formula; space group; method; average V-site bond length (4 nearest neighbors) [Å]
VSn3S4Te4; C2; GGA-PBEsol; 2.327